{"compound": "alpha-stannous sulfide", "space_group": "Pnma", "system": "F substituting for S (F_S)", "method": "r²SCAN+rVV10 with HSE06 band edges", "remark": "further charges may be stable", "no-phonon line energy for hole trapping by the defect in charge state -1 [eV]": 0.91, "relaxation energy for hole capture in charge state -1 [eV]": 0.36, "⟨ħω⟩ (h⁺ capture, initial q = -1) [meV]": 15, "ΔEb (classical, nonradiative hole capture, q = -1) [eV]": 0.21, "PL band maximum ħω_max for radiative capture of a VBM hole in charge state -1 [eV]": 0.55, "luminescence band width at 300 K for capture of a hole by the defect with charge -1 [eV]": 0.33}
{"compound": "Hf2RhIrAs2", "space_group": "Pm", "system": "Hf vacancy, site 1a at 0 0 0", "method": "r²SCAN with HSE06 band edges", "no-phonon line energy for hole trapping by the defect in charge state 0 [eV]": 0.33, "relaxation energy for hole capture in charge state 0 [eV]": 0.10, "PL band maximum ħω_max for radiative capture of a VBM hole in charge state 0 [eV]": 0.23, "luminescence band width at 300 K for capture of a hole by the defect with charge 0 [eV]": 0.17}
{"compound": "YAG (Y3Al5O12)", "space_group": "Ia-3d", "system": "Mo on Y's site", "method": "HSE06 hybrid DFT", "no-phonon line energy for hole trapping by the defect in charge state 0 [eV]": 3.96, "⟨ħω⟩ (h⁺ capture, initial q = 0) [meV]": 75}
{"compound": "C8H4F3N", "space_group": "P21/c", "system": "S on F's site, site 4e at 0.2 0.61 0.25", "method": "r²SCAN+rVV10 with HSE06 band edges", "no-phonon line energy for hole trapping by the defect in charge state -1 [eV]": 2.76, "relaxation energy for hole capture in charge state -1 [eV]": 0.32, "⟨ħω⟩ (h⁺ capture, initial q = -1) [meV]": 98, "ΔEb (classical, nonradiative hole capture, q = -1) [eV]": 4.58, "PL band maximum ħω_max for radiative capture of a VBM hole in charge state -1 [eV]": 2.44, "luminescence band width at 300 K for capture of a hole by the defect with charge -1 [eV]": 0.43}
{"compound": "BaZnPF", "space_group": "P4/nmm", "system": "F on P's site", "method": "r²SCAN with HSE06 band edges", "remark": "further charges may be stable", "zero-phonon line (ZPL) for electron capture at q = +1 [eV]": 0.68, "dFC (electron capture, initial charge state +1) [eV]": 0.60, "avg. phonon energy (e⁻ capture at q = +1) [meV]": 18, "S (Huang–Rhys, lower bound) for e⁻ capture at q = +1": 32.9, "classical electron capture barrier for charge state +1 [eV]": 0.00}
{"compound": "orthorhombic germanium disulphide", "space_group": "Fdd2", "system": "native S interstitial (S_i)", "method": "r²SCAN+rVV10 with HSE06 band edges", "remark": "further charges may be stable; From another starting structure this defect rearranged the whole cell, so a lower form exists, its energies are upper limits, and its levels may be wrong", "zero-phonon line (ZPL) for electron capture at q = +1 [eV]": 2.68, "dFC (electron capture, initial charge state +1) [eV]": 0.93, "peak emission energy Eem for electron capture at charge +1 (if radiative) [eV]": 1.75, "300 K emission peak width (FWHM) for capture of a CBM electron by the +1 charge state [eV]": 0.54}
{"compound": "Mg2OSe", "space_group": "Pmmn", "system": "N on Se's site", "method": "r²SCAN with HSE06 band edges", "remark": "further charges may be stable", "zero-phonon line (ZPL) for electron capture at q = 0 [eV]": 2.73, "dFC (electron capture, initial charge state 0) [eV]": 0.97, "avg. phonon energy (e⁻ capture at q = 0) [meV]": 39, "S (Huang–Rhys, lower bound) for e⁻ capture at q = 0": 24.8, "classical electron capture barrier for charge state 0 [eV]": 0.81, "peak emission energy Eem for electron capture at charge 0 (if radiative) [eV]": 1.77}
{"compound": "BaPd(PO4)2", "space_group": "C2/m", "system": "Cr on Pd's site", "method": "r²SCAN with HSE06 band edges", "remark": "further charges may be stable", "zero-phonon line (ZPL) for electron capture at q = +1 [eV]": 1.70, "dFC (electron capture, initial charge state +1) [eV]": 0.40, "avg. phonon energy (e⁻ capture at q = +1) [meV]": 95, "S (Huang–Rhys, lower bound) for e⁻ capture at q = +1": 4.2, "classical electron capture barrier for charge state +1 [eV]": 1.06, "peak emission energy Eem for electron capture at charge +1 (if radiative) [eV]": 1.30}
{"compound": "double perovskite tricalcium tungstate", "system": "F substituting for O (F_O), on the 4e position, fractional coordinates 0.26, 0.73, 0.43", "method": "r²SCAN with HSE06 band edges", "remark": "further charges may be stable", "no-phonon line energy for hole trapping by the defect in charge state 0 [eV]": 3.87, "relaxation energy for hole capture in charge state 0 [eV]": 1.02, "⟨ħω⟩ (h⁺ capture, initial q = 0) [meV]": 83, "lower-bound Huang-Rhys factor for capture of a hole by the defect with charge 0": 12.3, "ΔEb (classical, nonradiative hole capture, q = 0) [eV]": 1.99, "PL band maximum ħω_max for radiative capture of a VBM hole in charge state 0 [eV]": 2.85}
{"compound": "bismuth gallium oxide Bi25GaO39", "space_group": "P1", "system": "Ni substituting for Ga (Ni_Ga)", "method": "r²SCAN with HSE06 band edges", "no-phonon line energy for hole trapping by the defect in charge state -1 [eV]": 1.92, "relaxation energy for hole capture in charge state -1 [eV]": 0.87, "⟨ħω⟩ (h⁺ capture, initial q = -1) [meV]": 53, "lower-bound Huang-Rhys factor for capture of a hole by the defect with charge -1": 16.4, "PL band maximum ħω_max for radiative capture of a VBM hole in charge state -1 [eV]": 1.06}
{"compound": "wollastonite (CaSiO3)", "space_group": "P-1", "system": "interstitial Ca", "method": "r²SCAN with HSE06 band edges", "remark": "further charges may be stable", "no-phonon line energy for hole trapping by the defect in charge state +1 [eV]": 5.68, "relaxation energy for hole capture in charge state +1 [eV]": 1.35, "PL band maximum ħω_max for radiative capture of a VBM hole in charge state +1 [eV]": 4.33, "luminescence band width at 300 K for capture of a hole by the defect with charge +1 [eV]": 0.73}
{"compound": "ordered W0.5Mo0.5S2", "space_group": "Amm2", "system": "W monovacancy (V_W)", "method": "r²SCAN+rVV10 with HSE06 band edges", "remark": "further charges may be stable", "no-phonon line energy for hole trapping by the defect in charge state -2 [eV]": 0.79, "relaxation energy for hole capture in charge state -2 [eV]": 0.04, "PL band maximum ħω_max for radiative capture of a VBM hole in charge state -2 [eV]": 0.75, "luminescence band width at 300 K for capture of a hole by the defect with charge -2 [eV]": 0.11}
{"compound": "ordered TiRhSb0.5As0.5", "space_group": "Pm", "system": "C substituting for As (C_As), 1a position with (x, y, z) = (0.25, 0, 0.24)", "method": "r²SCAN with HSE06 band edges", "remark": "further charges may be stable", "zero-phonon line (ZPL) for electron capture at q = 0 [eV]": 1.28, "dFC (electron capture, initial charge state 0) [eV]": 0.38, "avg. phonon energy (e⁻ capture at q = 0) [meV]": 22, "S (Huang–Rhys, lower bound) for e⁻ capture at q = 0": 17.7, "classical electron capture barrier for charge state 0 [eV]": 0.53, "peak emission energy Eem for electron capture at charge 0 (if radiative) [eV]": 0.90}
{"compound": "strontium trisulfide", "space_group": "P-42_1m", "system": "H interstitial (H_i)", "method": "r²SCAN with HSE06 band edges", "zero-phonon line (ZPL) for electron capture at q = 0 [eV]": 1.41, "dFC (electron capture, initial charge state 0) [eV]": 0.85, "peak emission energy Eem for electron capture at charge 0 (if radiative) [eV]": 0.56, "300 K emission peak width (FWHM) for capture of a CBM electron by the 0 charge state [eV]": 0.52}
{"compound": "SbAs3Se6", "space_group": "P21/m", "system": "Te on Sb's site", "method": "r²SCAN+rVV10 with HSE06 band edges", "no-phonon line energy for hole trapping by the defect in charge state 0 [eV]": 0.67, "relaxation energy for hole capture in charge state 0 [eV]": 0.51, "⟨ħω⟩ (h⁺ capture, initial q = 0) [meV]": 9, "lower-bound Huang-Rhys factor for capture of a hole by the defect with charge 0": 55.1, "ΔEb (classical, nonradiative hole capture, q = 0) [eV]": 0.01}
{"compound": "Rb2GeS3", "space_group": "C2/m", "system": "H interstitial (H_i)", "method": "r²SCAN+rVV10 with HSE06 band edges", "zero-phonon line (ZPL) for electron capture at q = 0 [eV]": 1.84, "dFC (electron capture, initial charge state 0) [eV]": 1.76}
{"compound": "C16H6O8Pb2", "space_group": "C2/m", "system": "C monovacancy (V_C), 4i site at (0.2, 0, 0.66)", "method": "r²SCAN+rVV10 with HSE06 band edges", "remark": "further charges may be stable", "no-phonon line energy for hole trapping by the defect in charge state -1 [eV]": 2.83, "relaxation energy for hole capture in charge state -1 [eV]": 1.01, "PL band maximum ħω_max for radiative capture of a VBM hole in charge state -1 [eV]": 1.82, "luminescence band width at 300 K for capture of a hole by the defect with charge -1 [eV]": 0.66}
{"compound": "2H-moly disulfide", "space_group": "P6_3/mmc", "system": "Zn interstitial (Zn_i)", "method": "r²SCAN+rVV10 with HSE06 band edges", "remark": "further charges may be stable", "no-phonon line energy for hole trapping by the defect in charge state 0 [eV]": 0.85, "relaxation energy for hole capture in charge state 0 [eV]": 0.03, "PL band maximum ħω_max for radiative capture of a VBM hole in charge state 0 [eV]": 0.82, "luminescence band width at 300 K for capture of a hole by the defect with charge 0 [eV]": 0.09}
{"compound": "ordered Sc0.25Ga0.75N", "space_group": "Cm", "system": "Ga antisite on the N site (Ga_N), 2a position with (x, y, z) = (0.31, 0, 0.3)", "method": "HSE06 hybrid DFT", "remark": "further charges may be stable", "no-phonon line energy for hole trapping by the defect in charge state +1 [eV]": 1.80, "⟨ħω⟩ (h⁺ capture, initial q = +1) [meV]": 57, "luminescence band width at 300 K for capture of a hole by the defect with charge +1 [eV]": 0.49}
{"compound": "eulytine-type bismuth orthogermanate", "system": "Sb substituting for Ge (Sb_Ge)", "method": "r²SCAN with HSE06 band edges", "zero-phonon line (ZPL) for electron capture at q = 0 [eV]": 2.82, "dFC (electron capture, initial charge state 0) [eV]": 1.70, "avg. phonon energy (e⁻ capture at q = 0) [meV]": 41, "S (Huang–Rhys, lower bound) for e⁻ capture at q = 0": 41.8, "peak emission energy Eem for electron capture at charge 0 (if radiative) [eV]": 1.13}
{"compound": "Rb2Cu2TiS4", "space_group": "P42/mcm", "system": "Er on Cu's site", "method": "r²SCAN with HSE06 band edges", "remark": "further charges may be stable", "no-phonon line energy for hole trapping by the defect in charge state 0 [eV]": 1.44, "relaxation energy for hole capture in charge state 0 [eV]": 0.24, "⟨ħω⟩ (h⁺ capture, initial q = 0) [meV]": 34, "lower-bound Huang-Rhys factor for capture of a hole by the defect with charge 0": 7.2, "ΔEb (classical, nonradiative hole capture, q = 0) [eV]": 1.46, "PL band maximum ħω_max for radiative capture of a VBM hole in charge state 0 [eV]": 1.19}
{"compound": "lanthanum(III) selenite", "space_group": "Pnma", "system": "F substituting for O (F_O), Wyckoff position 4c at (0.16, 0.25, 0.07)", "method": "r²SCAN with HSE06 band edges", "zero-phonon line (ZPL) for electron capture at q = 0 [eV]": 2.55, "dFC (electron capture, initial charge state 0) [eV]": 1.03, "avg. phonon energy (e⁻ capture at q = 0) [meV]": 62, "S (Huang–Rhys, lower bound) for e⁻ capture at q = 0": 16.6, "classical electron capture barrier for charge state 0 [eV]": 0.56, "peak emission energy Eem for electron capture at charge 0 (if radiative) [eV]": 1.52}
{"compound": "beta-Si3N4", "space_group": "P63/m", "system": "interstitial Au", "method": "r²SCAN with HSE06 band edges", "no-phonon line energy for hole trapping by the defect in charge state 0 [eV]": 3.18, "relaxation energy for hole capture in charge state 0 [eV]": 0.94, "⟨ħω⟩ (h⁺ capture, initial q = 0) [meV]": 73, "lower-bound Huang-Rhys factor for capture of a hole by the defect with charge 0": 12.7, "ΔEb (classical, nonradiative hole capture, q = 0) [eV]": 1.35, "PL band maximum ħω_max for radiative capture of a VBM hole in charge state 0 [eV]": 2.24}
{"compound": "ZnGaON", "space_group": "Pca2_1", "system": "Li substituting for Zn (Li_Zn)", "method": "r²SCAN with HSE06 band edges", "remark": "further charges may be stable", "zero-phonon line (ZPL) for electron capture at q = 0 [eV]": 1.78, "dFC (electron capture, initial charge state 0) [eV]": 0.72, "avg. phonon energy (e⁻ capture at q = 0) [meV]": 54, "S (Huang–Rhys, lower bound) for e⁻ capture at q = 0": 13.2, "classical electron capture barrier for charge state 0 [eV]": 0.39, "peak emission energy Eem for electron capture at charge 0 (if radiative) [eV]": 1.06}